Computed values

Formula & Space group & Method & Isotropic modulus of rigidity [GPa] & Orientation-averaged Young's modulus [GPa] & Isotropic Poisson ratio ν & Elastic modulus C11 [GPa] & Elastic modulus C12 [GPa] & Elastic modulus C13 [GPa] \\
\hline
Bi4Si3O12 & I-43d & vdW-DF2 & 48.0 & 114 & 0.183 & 129 & 25.0 & 25.0 \\